DFT results

Ni2AuAgIn2 (Amm2) by GGA-PBEsol -> unit-cell volume 213.9 Å³, number of formula units Z 2, volume per atom 17.82 Å³